Computed values

According to DFT (r2SCAN), CrB-type HfPt has a conventional cell volume of 149.3 Å³, a number of formula units Z of 4 and a volume per atom of 18.66 Å³.

According to PET-MAD-S 1.6 (machine-learned potential), As2 Ga3 P1 in P3m1, #156 has a conventional cell volume of 131.6 Å³ and a number of atoms in the cell of 6.

According to hybrid DFT (HSE06), Br6 K2 Ta1 in Fm-3m, #225 (remark: doubtful: the cells may be in different spin or electronic states, so their differences needn't come from the stated change) has a cell volume (36 atoms) of 1187 Å³ and a volume per atom of 32.97 Å³.

According to DFT (r2SCAN), chalcostibite CuSbS2 in Pnma has a unit cell volume of 334.7 Å³ and a number of formula units Z of 4.

According to r2SCAN+rVV10, LiTl2ScCl6 in Fm-3m has a unit cell volume (40 atoms) of 977.2 Å³.

According to DFT (r2SCAN), Y2TiN3 in Cmmm has a unit-cell volume of 312.1 Å³, a number of atoms in the cell of 24 and a volume per atom of 13.00 Å³.

According to r2SCAN+U, RbW3Cl9 in P-3 has a volume of the unit cell of 679.4 Å³ and a number of atoms in the cell of 26.

At the r2SCAN+rVV10 level, O5 Pt3 Rh1 in P2/m, #10 shows a cell volume of 212.0 Å³ and a number of formula units Z of 2.

According to PET-OMat-S (machine-learned potential), vacancy-ordered double perovskite cesium tellurium bromide in Fm-3m, #225 has a unit cell volume (36 atoms) of 1467 Å³.

At the r2SCAN+U+rVV10 level, Cu3 F2 O6 Te2 in C2/m, #12 shows a conventional cell volume of 370.8 Å³ and a number of atoms in the cell of 26.

According to optB88-vdW, Mo1 N1 Nb1 in P4/nmm, #129 has a volume of the unit cell (6 atoms) of 75.79 Å³.

At the PBE+U level, AgCoAs2O7 in P21 shows a volume of the conventional unit cell of 317.0 Å³ and a number of formula units Z of 2.

According to PW91, Cr2MnO4 in Fd-3m (remark: not the ground state) has a unit cell volume of 615.1 Å³, a number of atoms in the cell of 56 and a volume per atom of 10.98 Å³.

At the rMS-RPBEl level, Cd1 Ge1 In4 O8 in R3m, #160 shows a volume of the unit cell (hexagonal axes, Z = 3) of 605.4 Å³ and a volume per atom of 14.41 Å³.

According to r2SCAN+rVV10, Au1 Cu1 Na2 Te2 in P-6m2, #187 has a unit cell volume of 148.1 Å³ and a number of formula units Z of 1.

At the r2SCAN+D3(BJ)-ATM level, As1 Pd1 Y1 in Pnma, #62 shows a cell volume V (12 atoms) of 228.1 Å³.